First-principles data

AgInSeS (Cc, #9), Hᵢ defect
functional: HSE06
E(+1/0) - E_VBM: 1.21 eV
E_CBM - E(+1/0): 0.01 eV

Ba2Zn2P2O (C2/m), electrons
functional: HSE06 + SOC
Seebeck coefficient at 900 K and a carrier concentration of 1e+18 cm⁻³: -522 μV/K
Seebeck coefficient at 900 K and a carrier concentration of 1e+19 cm⁻³: -326 μV/K
Seebeck coefficient at 900 K and a carrier concentration of 1e+20 cm⁻³: -148 μV/K

V3Cr4 (R-3)
functional: MACE-MPA-0 (machine-learned potential)
stiffness matrix element C44: 132.6 GPa
VRH Poisson's ratio: 0.331
v_L (polycrystal): 7.358 km s⁻¹
transverse acoustic velocity v_T in polycrystalline form: 3.701 km s⁻¹
Debye temperature (elastic): 534.1 K

CuTiTe₂ (P2₁/m, #11)
functional: r²SCAN + SOC
spin magnetization μ₀M: 0.13 T

Mg3Rh3Ge (R-3m)
functional: r2SCAN
Ge-site V_zz: 7.38 ×10²¹ V/m²
germanium electric field gradient (EFG) asymmetry parameter: 0.00
magnitude of e²qQ/h at the Ge site: 35.0 MHz
max. NQR freq. (Ge): 5.83 MHz

MgZrZn₃ (Cmcm, #63)
functional: r2SCAN
4d orbital population per Zr atom (occupied states): 3.7
occupied Zr 4d band center relative to the Fermi level: -1.80 eV
3d orbital population per Zn atom (occupied states): 10
occupied Zn 3d band center relative to the Fermi level: -7.45 eV

ZrZnGe2 (P4/nmm)
functional: r2SCAN
magnitude of e²qQ/h at the Zn site: 0.769 MHz
max. NQR freq. (Zn): 0.231 MHz

Pd₃Sb₂S₂ (I2₁3, #199)
functional: r2SCAN
shortest Pd–S bond length: 2.34 Å
shortest Pd–Sb bond length: 2.71 Å

FrHPo (Amm2)
functional: r²SCAN+rVV10
⟨V_Bader⟩(Fr): 46.3 Å3
⟨V_Bader⟩(H): 8.7 Å3
⟨V_Bader⟩(Po): 54.2 Å3

tetragonal scheelite BiVO4 (I41/a), O vacancy, in the growth that favours it most
functional: r²SCAN with HSE06 band edges
remark: further charges may be stable
defect formation energy at the valence band maximum (q = +2): -3.76 eV
defect formation energy at the valence band maximum (q = +1): -1.27 eV

EuY₃ (Imm2, #44)
functional: r2SCAN
number of electrons outside the atoms per formula unit: 0.07

AgHfNbO₅ (C2/c, #15)
functional: evGW@r²SCAN
computed VBM–CBM gap: 4.61 eV

Ti₂CCl₂ contact to 1L WS₂
functional: r²SCAN+rVV10 with HSE06 band edges
remark: this method failed a lab check: a barrier's change between two contacts, against spectra
n-type barrier height: 0.926 eV
p-type barrier height: 1.14 eV

Ba2MgZn4In3 (P-4m2)
functional: r2SCAN
elastic constant C11: 81.1 GPa
elastic constant C12: 13.8 GPa
elastic constant C13: 34.4 GPa
elastic constant C33: 65.1 GPa
elastic constant C44: 21.5 GPa
elastic constant C66: 21.1 GPa

CMo₂ (P3̄m1, #164)
functional: OFR2
atomic volume: 12.4 A^3/atom

TiNi3Al2 (P4/mmm)
functional: r2SCAN
absorptive part of the interband relative permittivity at 3 eV: 14
absorptive part of the interband relative permittivity at 5 eV: 11

BaAcSbTe (R3m, #160)
functional: r²SCAN+rVV10 shifted to the HSE06 gap
refractive index at 589 nm (E ⊥ c): 3.18
n (E ∥ c, λ = 589 nm): 3.20

LiAg3Cl4 (I-42m), (100) surface, 11.6 Å film
functional: PBEsol
surface electron affinity: 5.18 eV

TiNbZn (Imm2, #44)
functional: MACE-MPA-0 (machine-learned potential)
remark: doubtful: it relaxed to a cell whose proportions differ from the given one's by over 8%
formation energy from the elements: -0.04 eV/atom

Zr₄AuC₂S (P6̄m2, #187)
functional: r2SCAN
total spin moment M_spin with spin–orbit coupling (SOC): 0.47 μB per formula unit

La₂MnZnAs₂S₂ (P4̄m2, #115), (100) plane strained biaxially by +0.5%
functional: MACE-MPA-0 (machine-learned potential)
energy difference ΔE with respect to the unstrained lattice: 0.275 meV atom⁻¹
⟨σ_∥⟩ (tension positive): 0.383 GPa

Ca8PtAg2 (C2/m)
functional: r2SCAN
reflectivity (450 nm): 55 %
reflectivity (550 nm): 63 %
reflectivity (633 nm): 67 %
reflectivity (650 nm): 68 %

RuAsTe (P2₁/c, #14)
functional: r2SCAN
elastic constant C11: 246 GPa
elastic constant C12: 65.4 GPa
elastic constant C13: 65.2 GPa
elastic constant C22: 306 GPa
elastic constant C23: 57.4 GPa
elastic constant C33: 260 GPa

AlGa3N4 (P-43m)
functional: r²SCAN+D3(BJ)
remark: doubtful: it includes the strain energy of another functional's geometry
ΔE_mix vs. F4̄3m AlN and F4̄3m GaN: 0.361 meV atom⁻¹